SrMgCu2Zn2 (P-3m1) was studied in r²SCAN+SOC, where its density of states within about 0.2 eV of the Fermi level equals 0.429 states/eV per atom.
defect chalcopyrite HgGa2S4 (I-4) was studied in r2SCAN, where its vibrational free energy (50 K) equals 38 meV/atom, its vibrational free energy (100 K) equals 33 meV/atom, its vibrational free energy (200 K) equals 15 meV/atom, its vibrational free energy (298 K) equals -14 meV/atom, its vibrational free energy (600 K) equals -142 meV/atom and its vibrational free energy (1000 K) equals -372 meV/atom.